r2SCAN, harmonic gives Cu3Ni(OH)6Cl2 in R-3m a ratio of the lowest phonon gap's upper edge to its lower (1 if there is no gap) by r2SCAN of 1.02, a top of the phonon spectrum by r2SCAN of 3540 cm⁻¹ and a lowest optical phonon at Γ (negative if imaginary) by r2SCAN of 105 cm⁻¹.